amorphous silicon aluminum oxynitride (Si0.78Al0.22O0.582N0.872) was studied in r²SCAN+rVV10 (remark: a learned potential made the glass), where its specific mass equals 2.90 g/cm^3.
Within r²SCAN+rVV10, a-La0.32Nb0.28Zr0.28Bi0.12Ox (remark: a learned potential made the glass) is found to have a gravimetric density of 5.969 g/cm^3, an elastic modulus of 88.6 GPa, a mean number of nearest neighbours around a cation of 6.39, an avg. bond length of 2.253 Å and a formation energy per atom (E_form) of -3.24 eV atom⁻¹.
Within DFT (r2SCAN), GaAl4N5 in Pmmm, No. 47 is found to have a volumetric mass density of 3.81 g/cm^3, an energy above the convex hull of competing phases of 311 meV atom⁻¹, a cohesive energy of 5.24 eV atom⁻¹ and a density of states at the Fermi level of 0.06 per eV per atom.
Within r²SCAN+rVV10, a-Al0.31Bi0.17Ge0.11Te0.41Ox (remark: a learned potential made the glass) is found to have a gravimetric density of 5.331 g/cm^3, an elastic modulus of 54.942 GPa, a mean number of nearest neighbours around a cation of 4.386, an avg. bond length of 1.965 Å and a formation energy per atom (E_form) of -1.810 eV atom⁻¹.
delta-Ga2O3 was studied in DFT (r2SCAN), where its volumetric mass density equals 6.26 g/cm^3, its energy above the convex hull of competing phases equals 34 meV atom⁻¹ and its cohesive energy equals 4.89 eV atom⁻¹. Measurements on Ga2O3 (corundum, R-3c) find a density of 6.44 g/cm³ (calculated from unit cell). Measurements on Ga2O3 (β, monoclinic, C2/m) find a cohesive energy of 4.9031 eV per atom (0 K).
Sr2Ca2Si3GeN4 in Pm, No. 6 was studied in DFT-PBEsol, where its volumetric mass density equals 4.055 g/cm^3, its mean distance to the closest neighbouring atom equals 1.997 Å, its cell length a equals 7.176 Å, its lattice parameter b equals 3.648 Å, its lattice constant c equals 7.327 Å and its angle between the a and c axes of the conventional cell equals 90.09 deg.
Within hybrid DFT (HSE06), Ca3MgC6 in Pm, No. 6 is found to have a volumetric mass density of 2.271 g/cm^3, a mean distance to the closest neighbouring atom of 1.749 Å, a cell length a of 5.682 Å, a lattice parameter b of 4.127 Å, a lattice constant c of 6.765 Å and an angle between the a and c axes of the conventional cell of 92.91 deg.
Within r²SCAN+rVV10, LiSrP in P6_3/mmc, No. 194 is found to have a volumetric mass density of 3.16 g/cm^3 and a cohesive energy of 3.53 eV atom⁻¹.
CuTlSe2 in I-42d was studied in DFT (r2SCAN), where its volumetric mass density equals 6.879 g/cm^3, its mean distance to the closest neighbouring atom equals 2.487 Å, its cell length a equals 5.892 Å, its lattice constant c equals 11.85 Å and its mean Tl-site bond distance (CN = 4) equals 2.722 Å. Experimentally, it has a density of 7.08 g/cm³ (chalcopyrite) and a = 5.844, c = 11.65 Å (chalcopyrite, 298 K, low-temperature form).
Hf2CuGa3 in Cm was studied in vdW-DF-cx, where its volumetric mass density equals 10.76 g/cm^3, its energy above the convex hull of competing phases equals 6 meV atom⁻¹ and its density of states at the Fermi level equals 0.36 per eV per atom.
CrRh6Ru in P4/mmm, No. 123 was studied in DFT-PBEsol, where its volumetric mass density equals 12.04 g/cm^3, its mean distance to the closest neighbouring atom equals 2.651 Å, its cell length a equals 3.758 Å, its lattice constant c equals 7.528 Å and its mean Ru-site bond distance (CN = 12) equals 2.666 Å.
orthorhombic GeSe was studied in vdW-DF-cx, where its volumetric mass density equals 5.61 g/cm^3 and its energy above the convex hull of competing phases equals 7 meV atom⁻¹. In the lab, it shows a density of 5.529 g/cm³ (orthorhombic).
Within DFT (r2SCAN), 3R-CuScO2 is found to have a volumetric mass density of 4.59 g/cm^3, an energy above the convex hull of competing phases of 12 meV atom⁻¹ and a cohesive energy of 5.99 eV atom⁻¹.
CaZn3O4 in Pmn2_1, No. 31 was studied in DFT (r2SCAN), where its volumetric mass density equals 4.86 g/cm^3, its energy above the convex hull of competing phases equals 68 meV atom⁻¹ and its cohesive energy equals 4.20 eV atom⁻¹.
Within DFT (r2SCAN), Re3B in Cmcm (remark: elastically unstable) is found to have a volumetric mass density of 19.2 g/cm^3. In experiments on it, the density is 19.66 g/cm³ (X-ray density).
Within DFT (r2SCAN), BaZn2O3 in Cmc21 is found to have a volumetric mass density of 5.83 g/cm^3 and an energy above the convex hull of competing phases of 9 meV atom⁻¹.
Within r²SCAN+U, Li4Mn3Ti5O16 in Pm, No. 6 is found to have a volumetric mass density of 3.82 g/cm^3 and an energy above the convex hull of competing phases of 22 meV atom⁻¹.
Within r²SCAN+U, CuNiHfO4 in P-1, No. 2 is found to have a volumetric mass density of 7.94 g/cm^3 and an energy above the convex hull of competing phases of 75 meV atom⁻¹.
Sr2Ga3Si7 in C2/m, No. 12 (treated as non-magnetic) was studied in DFT (r2SCAN), where its volumetric mass density equals 3.55 g/cm^3, its cohesive energy equals 3.92 eV atom⁻¹ and its density of states at the Fermi level equals 0.116 per eV per atom.
Sn2VO4F in P-1, No. 2 was studied in r²SCAN+rVV10, where its volumetric mass density equals 6.39 g/cm^3, its energy above the convex hull of competing phases equals 155 meV atom⁻¹, its cohesive energy equals 5.09 eV atom⁻¹ and its density of states at the Fermi level equals 0.04 per eV per atom.
Within DFT (r2SCAN), HfGe2O6 in C2/c, No. 15 is found to have a volumetric mass density of 5.53 g/cm^3, an energy above the convex hull of competing phases of 63 meV atom⁻¹ and a cohesive energy of 5.89 eV atom⁻¹.
Within DFT (r2SCAN), Ti4GeN2 in Cmcm, No. 63 is found to have a volumetric mass density of 5.63 g/cm^3, an energy above the convex hull of competing phases of 46 meV atom⁻¹, a cohesive energy of 6.01 eV atom⁻¹ and a density of states at the Fermi level of 0.46 per eV per atom.
Rh5Ga2As in Pbam, No. 55 was studied in DFT (r2SCAN), where its volumetric mass density equals 10.85 g/cm^3, its energy above the convex hull of competing phases equals 12 meV atom⁻¹, its cohesive energy equals 5.02 eV atom⁻¹ and its density of states at the Fermi level equals 0.67 per eV per atom.
Within r²SCAN+rVV10, a-Se0.62Si0.26Te0.12 (remark: a learned potential made the glass) is found to have a gravimetric density of 3.708 g/cm^3, an elastic modulus of 12.8 GPa, an average coordination number of 2.54, an avg. bond length of 2.348 Å and a formation energy per atom (E_form) of -0.291 eV atom⁻¹.